DFT results

Within r2SCAN+rVV10, RbSc2SbS5 (#12) is found to have a magnetic moment of 0.00 μB per formula unit.